{"formula": "cubic Fr₂TlInBr₆", "sg": "Fm-3m, cubic", "xc": "r²SCAN+rVV10", "Br 4p electron count per atom (filled states)": 5.5, "occupied Br 4p band center relative to the valence band maximum [eV]": -1.92}
{"formula": "tetragonal ZnMnWO₆", "sg": "P4₂nm, tetragonal", "xc": "r²SCAN+U", "Zn 3d electron count per atom (filled states)": 9.9, "occupied Zn 3d band center relative to the valence band maximum [eV]": -4.40, "Mn 3d electron count per atom (filled states)": 4.7, "occupied Mn 3d band center relative to the valence band maximum [eV]": -4.23, "W 5d electron count per atom (filled states)": 2.9, "occupied W 5d band center relative to the valence band maximum [eV]": -4.71}
{"formula": "monoclinic In₅Cl₄F₃", "sg": "C2/m, monoclinic", "xc": "r²SCAN+rVV10", "F 2p electron count per atom (filled states)": 5.6, "occupied F 2p band center relative to the valence band maximum [eV]": -5.22}
{"formula": "orthorhombic Y₃Ni₂Sn₇", "sg": "Cmmm, orthorhombic", "xc": "r2SCAN meta-GGA", "Y 4d electron count per atom (filled states)": 2.2, "occupied Y 4d band center relative to the Fermi level [eV]": -2.49, "Ni 3d electron count per atom (filled states)": 9.0, "occupied Ni 3d band center relative to the Fermi level [eV]": -2.35, "Sn 5s electron count per atom (filled states)": 1.4, "occupied Sn 5s band center relative to the Fermi level [eV]": -7.74}
{"formula": "YRhIr2B", "sg": "P4/mmm", "xc": "r2SCAN meta-GGA", "B 2p electron count per atom (filled states)": 2.6, "occupied B 2p band center relative to the Fermi level [eV]": -5.14}
{"formula": "hexagonal NbCoGa", "sg": "P6₃/mmc, hexagonal", "xc": "r2SCAN meta-GGA", "Ga 4p electron count per atom (filled states)": 2.5, "occupied Ga 4p band center relative to the Fermi level [eV]": -3.17}
{"formula": "tetragonal HfCoBN", "sg": "P4/nmm, tetragonal", "xc": "r2SCAN meta-GGA", "N 2p electron count per atom (filled states)": 4.1, "occupied N 2p band center relative to the Fermi level [eV]": -5.72}
{"formula": "orthorhombic K₂AgZnBr₅", "sg": "Cmc2₁, orthorhombic", "xc": "r²SCAN+rVV10", "K 3p electron count per atom (filled states)": 6.0, "occupied K 3p band center relative to the valence band maximum [eV]": -12.66, "Ag 4d electron count per atom (filled states)": 9.9, "occupied Ag 4d band center relative to the valence band maximum [eV]": -1.96, "Zn 3d electron count per atom (filled states)": 10, "occupied Zn 3d band center relative to the valence band maximum [eV]": -6.69}
{"formula": "tetragonal CsRhIrSb₂", "sg": "I-4m2, tetragonal", "xc": "r²SCAN+rVV10", "Cs 5p electron count per atom (filled states)": 5.9, "occupied Cs 5p band center relative to the Fermi level [eV]": -10.09, "Rh 4d electron count per atom (filled states)": 8.4, "occupied Rh 4d band center relative to the Fermi level [eV]": -2.98, "Ir 5d electron count per atom (filled states)": 8.2, "occupied Ir 5d band center relative to the Fermi level [eV]": -3.21}
{"formula": "orthorhombic Cr₃CoB₃", "sg": "Cmcm, orthorhombic", "xc": "r2SCAN meta-GGA", "Cr 3d electron count per atom (filled states)": 5.1, "occupied Cr 3d band center relative to the Fermi level [eV]": -2.68, "Co 3d electron count per atom (filled states)": 7.8, "occupied Co 3d band center relative to the Fermi level [eV]": -2.43, "B 2p electron count per atom (filled states)": 2.6, "occupied B 2p band center relative to the Fermi level [eV]": -4.97}
{"formula": "orthorhombic V₆Cr₅Ga", "sg": "Immm, orthorhombic", "xc": "r2SCAN meta-GGA", "V 3d electron count per atom (filled states)": 3.9, "occupied V 3d band center relative to the Fermi level [eV]": -1.63, "Cr 3d electron count per atom (filled states)": 5.2, "occupied Cr 3d band center relative to the Fermi level [eV]": -1.65, "Ga 4s electron count per atom (filled states)": 1.2, "occupied Ga 4s band center relative to the Fermi level [eV]": -7.32}
{"formula": "triclinic Zn₃Mn₂Ta₆O₂₀", "sg": "P1, triclinic", "xc": "r²SCAN+U", "O 2p electron count per atom (filled states)": 5.0, "occupied O 2p band center relative to the valence band maximum [eV]": -3.79}